Simulation summary

When Na₄Li₁₁Nb₅O₂₀ in Pmn2₁ is calculated with hybrid DFT (HSE06), the total spin moment per formula unit is 0.00 μB.

When NaZn₂ScO₄ in P3̄m1 is calculated with hybrid DFT (HSE06), the total spin moment per formula unit is 0.00 μB.

When CaGe in Cmcm is calculated with r2SCAN+rVV10, the total spin moment per formula unit is 0.00 μB.

We ran DFT (r2SCAN) on TiMo2B4 in Immm and found that its total spin moment per formula unit is 0.00 μB.

We ran DFT-PBE on V3OsBe3 in P6mm and found that its total spin moment per formula unit is 0.00 μB.

When Pr₄Ni₂₅ in P6₃/mmc is calculated with DFT (r2SCAN) (remark: 4f moments left out; the magnetic order is undecided), the total spin moment per formula unit is 10.58 μB.

When Ba₃AlO in Pm3̄m is calculated with DFT (r2SCAN), the total spin moment per formula unit is 0.77 μB.

We ran DFT (r2SCAN) on RuBO₃ in R3̄c and found that its total spin moment per formula unit is 0.00 μB.

We ran DFT (LDA) on CrBiO4 in C2/c (remark: another spin order may be lower) and found that its total spin moment per formula unit is 1.00 μB.

When Zn₃InAlN₄ in Pca2₁ is calculated with DFT (r2SCAN), the total spin moment per formula unit is 0.00 μB.

We ran MVS on CuTaVO6 in P1 (remark: not the ground state) and found that its total spin moment per formula unit is 1.00 μB.

We ran DFT-PBEsol on Na₂MnO₂ in P3̄m1 (remark: another spin order may be lower) and found that its total spin moment per formula unit is 4.16 μB.

When ScCo2Sn in Fm-3m is calculated with DFT (r2SCAN), the total spin moment per formula unit is 0.00 μB.

We ran DFT (r2SCAN) on Al2GeSe in I-42d and found that its total spin moment per formula unit is 0.00 μB.

When ZrNbTe in P4/nmm is calculated with r2SCAN+D4, the total spin moment per formula unit is 0.00 μB.

When GdCu2Sn2 in P4/nmm is calculated with DFT (r2SCAN), the total spin moment per formula unit is 0.00 μB.

When La₂NiO₄ in I4/mmm is calculated with hybrid DFT (HSE06) (remark: not the ground state), the total spin moment per formula unit is 2.00 μB.

When Ni2SiO4 in Fd-3m is calculated with RPBE (remark: in its own antiferromagnetic order), the total spin moment per formula unit is 0.00 μB.

When Zr₃V₂Ge₃B in P6₃/mcm is calculated with DFT (r2SCAN), the total spin moment per formula unit is 0.00 μB.

When corundum V2O3 in R-3c is calculated with optB88-vdW (remark: other calculations of this phase find no net moment), the total spin moment per formula unit is 2.22 μB.

We ran DFT (r2SCAN) on K5Na3Ta5Nb3O24 in P1 and found that its total spin moment per formula unit is 0.00 μB.

We ran DFT-PBE on MnNi2Cu in P4/mmm and found that its total spin moment per formula unit is 4.3 μB.

We ran DFT (r2SCAN) on G-phase Mg₆Ni₁₆Ge₇ and found that its total spin moment per formula unit is 0.00 μB.

We ran r2SCANh on SrNb₆O₁₆ in Cm and found that its total spin moment per formula unit is 0.00 μB.